Calculated properties

r2SCAN+rVV10 gives orthorhombic silver(I) selenate in Fddd, no. 70 a G-modulus of 10 GPa and a Young's modulus E of 29 GPa.
r2SCAN+U predicts that Fe5Si3O12 in R-3c has a G-modulus of 67 GPa and a Young's modulus E of 177 GPa.